First-principles data

PBEsol gives hexagonal YPt2Al (No. 194) a unit-cell volume (8 atoms) of 145.9 Å³. SCAN+rVV10 predicts that orthorhombic Mo2Al (No. 63) has a unit-cell volume (12 atoms) of 183.1 Å³ and a volume per atom of 15.26 Å³. SCAN predicts that cubic NaBaP (No. 216) has a unit-cell volume of 394.7 Å³, a number of formula units Z of 4 and a volume per atom of 32.89 Å³. HSE06 gives tetragonal Al8Ge (No. 139) a unit-cell volume of 297.1 Å³ and a number of atoms in the cell of 18. MACE-MPA-0+D3(BJ) (machine-learned potential) predicts that RbScHf2O6 (Amm2) has a unit-cell volume of 279.6 Å³ and a number of formula units Z of 2. r²SCAN-L gives tetragonal TaIr2Ga (No. 139) a unit-cell volume (8 atoms) of 121.7 Å³. r²SCAN+rVV10 gives trigonal InZr2Te4 (No. 164) a unit-cell volume (7 atoms) of 211.5 Å³. r²SCAN+rVV10 predicts that monoclinic Ra5Ba3Te8I8 (No. 8) has a unit-cell volume of 1966 Å³ and a number of atoms in the cell of 48. PBEsol predicts that rhombohedral In3Al2NSb4 (No. 160) has a unit-cell volume (hexagonal axes, 30 atoms) of 845.6 Å³. r2SCAN predicts that rhombohedral MgInO2 (No. 166) has a unit-cell volume (hexagonal axes) of 325.0 Å³ and a number of formula units Z of 6. r²SCAN+D3(BJ) gives SrB6 (Pm-3m) a unit-cell volume of 72.75 Å³, a number of formula units Z of 1 and a volume per atom of 10.39 Å³. MS1 predicts that orthorhombic VMoSi2 (No. 25) has a unit-cell volume (4 atoms) of 55.33 Å³.